Calculated properties

Calculations on Nb<sub>3</sub>Sb<sub>3</sub>O<sub>13</sub> (Cm, No. 8) with r2SCAN yield an energy above hull (E<sub>hull</sub>) of 30 meV/atom, an E<sub>coh</sub> of 5.60 eV/atom, a density of 4.79 g/cm³ and a formation energy with SOC of -2.228 eV/atom.

Calculations on Li<sub>2</sub>SrZn<sub>2</sub>Ge<sub>2</sub> (R-3m, No. 166) with r2SCAN yield a colour parameter L* of 72, a CIELAB a* of -2, a b* of 2 and a C* of 3.

Calculations on MnCu<sub>3</sub>Si<sub>8</sub>P<sub>12</sub> (P1, No. 1) with r2SCAN (remark: the magnetic order is undecided) yield a largest atom-resolved magnetic moment of 3.69 Bohr magnetons, a magnetic polarization J of 0.11 T, a spin polarization ratio at the Fermi energy (absolute value) of 67 % and an E(lowest non-FM order) − E(FM) of 2 meV per magnetic atom.

Calculations on the H<sub>i</sub> defect in triclinic CaGe<sub>2</sub>O<sub>5</sub> (in the growth that favours it most) with r2SCAN with HSE06 band edges yield an E<sub>form</sub> (E<sub>F</sub> at midgap) of 0.33 eV.

With PBEsol, we obtain for Mg<sub>4</sub>GeS<sub>5</sub> (I4, No. 79) an E<sub>form</sub> of -1.2 eV/atom.

Calculations on SrMgZn<sub>3</sub> (P4<sub>2</sub>/mmc, No. 131) with r2SCAN yield a mean Bader charge on strontium atoms of 1.34 e, a mean Bader charge on magnesium atoms of 1.33 e and a mean Bader charge on zinc atoms of -0.89 e.

Calculations on orthorhombic ZnGeN2 (Pna21) (+2.25% uniaxial strain along [100], other dimensions held) with r2SCAN yield an orientationally averaged effective hole mass (harmonic average) of 0.471 m_e, an E(ε) − E(0) of 5.628 meV/atom and a uniaxial normal stress (compression negative) of 7.258 GPa.

Calculations on Ca4AsS2Cl (I4/mmm) with HSE06 yield a computed energy gap of 2.2 eV.

With r2SCAN+rVV10 with HSE06 band edges, we obtain for the V<sub>K</sub> defect in cubic antiperovskite K<sub>3</sub>OI (in the growth that favours it most) (remark: further charges may be stable) an E<sub>form</sub> at the VBM (q = 0) of 0.78 eV and an E<sub>form</sub> at the VBM (q = -1) of 1.80 eV.

Calculations on MgNi<sub>2</sub>TeO<sub>6</sub> (P2<sub>1</sub>/c, No. 14) with r2SCAN+U yield a per-axis rms displacement of Mg atoms from equilibrium at 0 K of 0.062 angstrom, a per-axis rms displacement of Ni atoms from equilibrium at 0 K of 0.041 angstrom, a per-axis rms displacement of Te atoms from equilibrium at 0 K of 0.027 angstrom and a per-axis rms displacement of O atoms from equilibrium at 0 K of 0.053 angstrom.

With HSE06, we obtain for LuBiTe<sub>3</sub> (R3m, No. 160) a computed energy gap of 1.4 eV.

With r2SCAN+rVV10 with HSE06 band edges, we obtain for Pm-3m SrTiO3(100) on I-42m Cu2ZnGeSe4(001) an E<sub>v</sub>(SrTiO<sub>3</sub>) - E<sub>v</sub>(Cu<sub>2</sub>ZnGeSe<sub>4</sub>) of -1.92 eV and an E<sub>c</sub>(SrTiO<sub>3</sub>) - E<sub>c</sub>(Cu<sub>2</sub>ZnGeSe<sub>4</sub>) of 0.62 eV.

With r2SCAN+rVV10, we obtain for LaInSe<sub>2</sub> (Amm2, No. 38) an In–Se nearest-neighbor distance of 2.63 angstrom and a La–Se nearest-neighbor distance of 3.11 angstrom.

With r2SCAN, we obtain for Sc<sub>4</sub>Mg<sub>3</sub>Co (P4/mmm, No. 123) a real part ε<sub>1</sub> of the complex permittivity for 633 nm light of -3.5 and an imaginary part of the dielectric constant at a wavelength of 633 nm of 14.

With r2SCAN, we obtain for L12 CoPt<sub>3</sub> a relative change in magnetic moment per unit volumetric strain, (dM/M)/(dV/V) of 0.48 and a hydrostatic bulk modulus of 243 GPa.

With PET-MAD, harmonic, on a structure that the potential relaxed and DFT didn't, we obtain for Cu<sub>2</sub>Ge<sub>2</sub>Te<sub>3</sub> (P3<sub>1</sub>, No. 144) a wavenumber of the lowest-lying q = 0 optical phonon computed with an ML potential (negative for an unstable mode) of 38 cm⁻¹, an ω<sub>max</sub>(Γ) (MLIP, no LO-TO splitting) of 247 cm⁻¹, a lowest cell-doubling zone-boundary phonon frequency (MLIP, imaginary modes shown as negative) of 25 cm⁻¹, a MLIP minimum phonon frequency ω<sub>min</sub> (negative if imaginary, otherwise 0) of 0 cm⁻¹, a highest phonon frequency from a machine-learned interatomic potential of 247 cm⁻¹ and an average phonon frequency from a machine-learning interatomic potential of 133 cm⁻¹.

With PBEsol, we obtain for Al<sub>8</sub>SiCN<sub>4</sub>S<sub>2</sub> (Amm2, No. 38) (-4.5% uniaxial strain along [100], other dimensions held) a computed energy gap of 0.0 eV.

With r2SCAN+rVV10, we obtain for NbTeS<sub>4</sub> (P-1, No. 2) an average volume per atom of 24 Å3/atom.

With SevenNet-0 (machine-learned potential), we obtain for SrNb2O6 (C2/m) an incompressibility of 77 GPa.

With HSE06, we obtain for the Cl<sub>Te</sub> defect in Pb<sub>3</sub>SeTe<sub>2</sub> (Immm, No. 71) (10% Cl) (remark: doubtful: the k-mesh, or the interpolation on it, may be too coarse) a computed width of the largest electronic gap close to E<sub>F</sub> of 0.885 eV.

Calculations on Rb<sub>2</sub>AgU<sub>3</sub>Se<sub>8</sub> (Cm, No. 8) with r2SCAN+rVV10 yield an average volume per atom of 34 Å3/atom.

Calculations on Sr<sub>2</sub>MnO<sub>3</sub> (Immm, No. 71) with LDA yield a N(E) within ~0.2 eV of E<sub>F</sub> of 0.204 states/eV per atom, a spin polarization near E<sub>F</sub> of -28.87 % and a maximum spin magnetic moment on a single atom of 3.063 Bohr magnetons.

With r2SCAN, we obtain for ordered Ge<sub>0.5</sub>Si<sub>0.5</sub>O<sub>2</sub> (I-4, No. 82) a main Raman peak position of 395 cm⁻¹, an area % of the strongest Raman peak of 75, a scattering efficiency of the strongest Raman-active phonon of 140 ×10⁻⁹ per cm per sr, a summed Raman efficiency ΣS_i (all peaks) of 180 ×10⁻⁹ per cm per sr and an average electronic dielectric constant of 2.37.

With HSE06, we obtain for MgHfO<sub>3</sub> (R-3, No. 148) (temperature: 300) a κ<sub>L</sub> along the highest-κ<sub>L</sub> direction (HSE06, 300 K) of 8.78 W m-1 K-1, a direction-averaged LTC in the isotopically pure limit at room temperature (phonon BTE at the HSE06 level) of 8.83 W m-1 K-1, a four-phonon scattering fraction for heat-carrying phonons at room temperature (BTE, HSE06) of 5.5 %, a mean free path above which phonons carry half of the heat at room temperature (Boltzmann transport, HSE06) of 77.5 nm, a HSE06 lattice thermal conductivity in the a direction at room temperature from the phonon BTE of 8.78 W m-1 K-1 and a κ<sub>L</sub> along b at room temperature (BTE, HSE06) of 8.78 W m-1 K-1.

Calculations on SrTa<sub>2</sub>O<sub>6</sub> (P4/mmm, No. 123) with r2SCAN yield a dω/dP of the highest-frequency phonon of 7.2 cm-1/GPa, a Grüneisen parameter of the highest-frequency mode of 1.72, a minimum mode Grüneisen parameter for frequencies at or above 50 cm-1 of -2.29 and a B of 217 GPa.

Calculations on Ba<sub>3</sub>SrV<sub>2</sub>W<sub>2</sub>O<sub>12</sub> (R-3, No. 148) with r2SCANh yield a magnetization M of 0.0 μB/atom.

Calculations on a random alloy of YTi0.25Cr0.75O3 (Pnma) with r2SCAN+U yield an average sphere-integrated spin moment magnitude per Cr atom of 2.38 Bohr magnetons and an average sphere-integrated spin moment magnitude per Ti atom of 0.64 Bohr magnetons.

Calculations on Y3Al3Cr2O12 (Ia-3d) with r2SCAN+U yield a valence-band effective DOS at room temperature of 2e+20 cm⁻³, a valence-band separation E<sub>v1</sub> − E<sub>v2</sub> within the VBM spin channel of 0.00 eV and a depth of the opposite-spin valence-band top below the VBM of 1.39 eV.

With r2SCAN, we obtain for ordered TiGe<sub>0.125</sub>Si<sub>0.875</sub> (P-1, No. 2) (at 600 K) a median heat-carrier MFP of 36 nm, a κ-weighted median phonon speed of 4.2 km/s and a median τ<sub>ph</sub> (heat carriers) of 7.5 ps.

With r2SCAN, we obtain for Rb<sub>2</sub>Se<sub>2</sub>O<sub>7</sub> (C2/c, No. 15) a magnetization M of 0.0 μB/atom.

With HSE06, we obtain for CsNbO<sub>3</sub> (R-3, No. 148) (temperature: 300) a c-axis κ<sub>l</sub> at room temperature obtained by solving the BTE at the HSE06 level of 0.63 W m-1 K-1.

Calculations on CaFe<sub>3</sub>Si<sub>2</sub>O<sub>8</sub>(OH) (P2<sub>1</sub>/c, No. 14) with r2SCAN+U yield a second-order elastic constant C<sub>11</sub> of 189 GPa, a second-order elastic constant C<sub>12</sub> of 88.0 GPa, a second-order elastic constant C<sub>13</sub> of 93.1 GPa, a second-order elastic constant C<sub>22</sub> of 285 GPa, a second-order elastic constant C<sub>23</sub> of 90.1 GPa and a second-order elastic constant C<sub>33</sub> of 234 GPa.